## Tl₃CeBr₂Cl₆ in P2/m
r²SCAN+rVV10 results
E_hull: 81 meV per atom
atomisation energy per atom: 3.35 eV/atom
mass density: 4.67 g/cm³
formation energy with SOC: -1.460 eV/atom

## CoAg2Al2 in R3m, (11-20) surface, 7.0 Å film
DFT (PBEsol) results
electronic DOS in a window of about ±0.2 eV centered on the Fermi energy: 0.600 states/eV per atom
spin polarization P close to the Fermi level: -30.81 %
maximum spin magnetic moment on a single atom: 1.516 μB